Simulation summary

compound	space group	functional	C44 [GPa]	C55 [GPa]	C66 [GPa]	C15 [GPa]	C25 [GPa]	C35 [GPa]
yttrium zinc sulfide (Y6Zn2S3)	C2/m	DFT (r2SCAN)	43.4	44.5	43.8	-19.5	15.5	1.0